DFT results

Task: estimate the r²SCAN+rVV10 result for ULa3K3Te8 (space group R-3m).
Answer: energy above hull 41 meV/atom, cohesive energy 4.33 eV/atom, density 4.93 g/cm³ and formation energy with spin-orbit coupling -1.560 eV/atom

Task: estimate the r2SCAN meta-GGA result for TiAu3Zn2 (space group P4/mmm).
Answer: electrons per atom (filled shells, Ti 3d) 2.9, band centre from the Fermi level (filled shells, Ti 3d) -1.83 eV, electrons per atom (filled shells, Au 5d) 9.7, band centre from the Fermi level (filled shells, Au 5d) -5.12 eV, electrons per atom (filled shells, Zn 3d) 10 and band centre from the Fermi level (filled shells, Zn 3d) -7.84 eV

Q: What does r²SCAN+rVV10 give for Ag2MgSnSe4 (space group I-4)?
A: The mean Bader basin volume (Ag) is 23.8 Å³, the mean Bader basin volume (Mg) is 6.9 Å³, the mean Bader basin volume (Sn) is 21.4 Å³ and the mean Bader basin volume (Se) is 34.9 Å³.

Task: estimate the r2SCAN meta-GGA result for Ru3W (space group Pm-3m).
Answer: electrons per atom (filled shells, W 5d) 4.7, band centre from the Fermi level (filled shells, W 5d) -3.21 eV, electrons per atom (filled shells, Ru 4d) 7.2 and band centre from the Fermi level (filled shells, Ru 4d) -2.92 eV

Task: estimate the r²SCAN+rVV10 result for tetragonal Sr2Nb5O9 (001) on a rock-salt MgO (100) substrate.
Answer: shortest distance across 2.16 Å and interface dipole 0.163 eV

Q: What does r2SCAN meta-GGA give for CuBiSrS3 (space group P21/m)?
A: The electronic permittivity is 7.48, the ionic permittivity is 22.6, the refractive index is 2.73, the birefringence is 0.442, the reflectance below the gap is 0.216 and the electronic polarisability is 23.2 Å³ per formula unit.

Q: What does CAM-B3LYP give for C20H17N3O3 (space group P1) (at 1 GPa)?
A: The calculated smallest direct gap is 6.931 eV.

Task: estimate the HSE06 with spin–orbit coupling result for SnIn4S8 (space group R3m).
Answer: undoped conductivity over relaxation time (900 K) 0.0081 ×10¹⁸ per Ω m s

Task: estimate the r²SCAN+U+rVV10 result for NbMoBr6Cl4 (space group P1).
Answer: electron density of states mass 3.1 m_e, effective density of conduction states at 300 K 1.4e+20 per cm³, distance to the next conduction band of its spin 0.19 eV, distance to the conduction bottom of the other spin 0.87 eV, hole mass 7.4 m_e and hole density of states mass 4.8 m_e

Q: What does r2SCAN meta-GGA give for AlBiSr2S5 (space group Cmc21)?
A: The mean Bader basin volume (Sr) is 18.9 Å³, the mean Bader basin volume (Bi) is 22.2 Å³, the mean Bader basin volume (Al) is 5.4 Å³ and the mean Bader basin volume (S) is 31.3 Å³.

Task: estimate the r2SCAN meta-GGA result for Zn2Sr2O2TeSe (space group P3m1) (remark: signs depend on the cell's orientation).
Answer: electrons' part of the Pockels coefficient (r33) -1.24 pm/V, electrons' part of the Pockels coefficient (r51) -0.34 pm/V, electrons' part of the Pockels coefficient (r13) -0.27 pm/V and electrons' part of the Pockels coefficient (r22) -0.18 pm/V

Task: estimate the r²SCAN+rVV10 result for amorphous Hf46Al44La5Si5 oxynitride with 5% N (remark: a learned potential made the glass; this method failed its lab check; its conductivities tend to be low).
Answer: Allen-Feldman thermal conductivity (600 K) 1.03 W/(m K)

Task: estimate the DFT (PBEsol) result for K3NaCu2As2 (space group Pm) (remark: doubtful).
Answer: mean electronic relative permittivity 7.697 and long-wavelength refractive index (mean over directions) 2.774

Task: estimate the r²SCAN+rVV10 result for AlBa2S4 (space group P-1).
Answer: elastic constant (C24) -0.2 GPa, elastic constant (C25) 0.1 GPa, elastic constant (C26) -0.8 GPa, elastic constant (C34) -10.1 GPa, elastic constant (C35) 1.4 GPa and elastic constant (C36) -0.2 GPa

Q: What does r2SCAN meta-GGA give for Ag4Zn3Al2 (space group P-1)?
A: The elastic constant (C44) is 42.5 GPa, the elastic constant (C55) is 47.1 GPa, the elastic constant (C66) is 45.0 GPa, the elastic constant (C14) is 0.8 GPa, the elastic constant (C15) is 11.5 GPa and the elastic constant (C16) is -0.5 GPa.

Task: estimate the r²SCAN with HSE06 band edges result for a NbPtSi/GaN (000-1) stack (remark: this method failed its lab check).
Answer: electron barrier 0.57 eV and hole barrier 2.58 eV

Task: estimate the r2SCAN meta-GGA result for La4O4Se3 (space group Amm2).
Answer: elastic constant (C11) 146 GPa, elastic constant (C12) 46.3 GPa, elastic constant (C13) 46.8 GPa, elastic constant (C22) 170 GPa, elastic constant (C23) 60.3 GPa and elastic constant (C33) 117 GPa

Q: What does rVV10 give for Sc2CF2 (space group P-3m1)?
A: The elastic constant C33 is 57.73 GPa, the elastic constant C44 is 64.98 GPa and the Poisson's ratio (Hill average) is 0.208.

Task: estimate the HSE06 with spin–orbit coupling result for mobile electrons in In3ZnAsTe4 (space group P1).
Answer: Seebeck coefficient at 600 K (doping 1e+18 per cm³) -304 μV/K, Seebeck coefficient at 600 K (doping 1e+19 per cm³) -137 μV/K and Seebeck coefficient at 600 K (doping 1e+20 per cm³) -97 μV/K

Task: estimate the r²SCAN+rVV10 result for YSn2S3Cl (space group R3m).
Answer: energy of formation -1.2 eV/atom

Q: What does r²SCAN+rVV10 give for AuRbI2Br (space group C2/m)?
A: The electron mass (along c) is 0.078 m_e and the electron mass (along b) is 0.20 m_e.

Task: estimate the r²SCAN shifted to the HSE06 gap result for SnNa15Ge8P (space group Cmcm).
Answer: calculated onset above band gap 0.43 eV, onset of direct absorption at 10 per μm 1.19 eV, direct absorption at 589 nm 37 per μm and efficiency of an ideal solar cell 0.5 μm thick by direct absorption 1.8 %

Task: estimate the DFT (PBEsol) result for MgSrBaP2 (space group Cm) (remark: doubtful).
Answer: mean electronic relative permittivity 8.542 and long-wavelength refractive index (mean over directions) 2.923

Q: What does r2SCAN meta-GGA give for Sc2InN3 (space group P4/nmm)?
A: The energy of formation is -1.4 eV/atom.